Simulation summary

PBE gives ReMoWS9 [P3m1] a unit cell volume (12 atoms) of 324.3 Å³.
PET-OMAD-S (machine-learned potential) predicts that Cd1 I2 Mg1 [P63/mmc, no. 194] has a unit cell volume of 303.8 Å³ and a number of formula units Z of 2.
r²SCAN+rVV10 gives Au1 Bi3 Cu1 [P21/m, no. 11] a unit cell volume of 248.4 Å³ and a number of atoms in the cell of 10.
vdW-DF-cx predicts that Al1 Co1 Ga1 La1 [Cmc21, no. 36] has a unit cell volume of 293.2 Å³ and a number of formula units Z of 4.
r²SCAN predicts that Li2Si2O5 [Ccc2] has a unit cell volume of 406.1 Å³, a number of atoms in the cell of 36 and a volume per atom of 11.28 Å³.
MACE-MPA-0 (machine-learned potential) gives Co3 Fe4 Mn1 [I4/mmm, no. 139] a unit cell volume of 185.2 Å³, a number of atoms in the cell of 16 and a volume per atom of 11.57 Å³.
r²SCAN+rVV10 predicts that As1 Te3 [R-3, no. 148] has a unit cell volume (hexagonal axes) of 691.7 Å³, a number of atoms in the cell of 24 and a volume per atom of 28.82 Å³.
HSE06 gives Sn2Te3 [R-3m] a unit cell volume (hexagonal axes, 15 atoms) of 481.8 Å³.